Computed values

compound & space group & method & remark & result \\
\hline
Ag-Pb compound AgPb$_3$ & Pm-3m & TPSS & - & unit cell volume 108.8 Å³; number of formula units Z 1; volume per atom 27.21 Å³ \\
RbKOsO$_2$F$_4$ & Cm & HSE06 & doubtful: two programs disagree under PBEsol & conventional cell volume (18 atoms) 296.2 Å³; volume per atom 16.46 Å³ \\
Ca$_2$La$_4$Mn$_2$ON & I4/mmm & PBEsol & - & cell volume 475.5 Å³; number of atoms in the cell 20 \\
MnAl$_2$O$_4$ spinel & - & PBEsol & not the ground state & unit cell volume 550.1 Å³; number of atoms in the cell 56; volume per atom 9.822 Å³ \\
rhombohedral Ba$_{2}$EuO$_{6}$Ta & No. 148 & r2SCAN & - & volume of the conventional unit cell (hexagonal axes, Z = 3) 463.8 Å³ \\
RbNa$_5$O$_3$ (rubidium sodium oxide) & P4/nmm & r2SCAN & - & unit-cell volume 272.5 Å³; number of formula units Z 2 \\
CuTlTe$_2$ (copper thallium telluride) & Fdd2 & PBEsol & - & unit cell volume 981.3 Å³; number of atoms in the cell 32 \\
AlB2P3 & P3m1 & rVV10 & - & conventional cell volume (12 atoms) 185.6 Å³ \\
AuAg5Zn6 & C2/m & PET-MAD-S 1.6 (machine-learned potential) & doubtful & unit cell volume (24 atoms) 373.6 Å³ \\
Ga$_2$BAs$_3$ & Imm2 & PET-OMat-S (machine-learned potential) & - & cell volume 240.9 Å³; number of atoms in the cell 12; volume per atom 20.07 Å³ \\
TaNb3C4 & Pmmm & PBEsol & - & unit-cell volume 87.98 Å³; number of atoms in the cell 8 \\
CePt$_5$Sb (cerium platinum antimonide) & R-3m & r2SCAN & - & unit cell volume (hexagonal axes, 42 atoms) 777.8 Å³ \\
Ti$_2$FeCo$_2$Sb$_3$ (titanium iron cobalt antimonide) & Cm & r2SCAN & - & cell volume V (16 atoms) 285.8 Å³ \\
Ta-Nb-Au-Ga compound TaNb$_2$Au$_6$Ga$_3$ & Cmmm & HSE06 & - & cell volume V (Z = 2) 408.9 Å³ \\
Yb-Tl compound YbTl & Pm-3m & r2SCAN & - & unit cell volume 54.86 Å³; number of atoms in the cell 2 \\
Nb$_2$WSeS$_5$ & Cm & rVV10 & - & conventional cell volume (Z = 2) 366.8 Å³ \\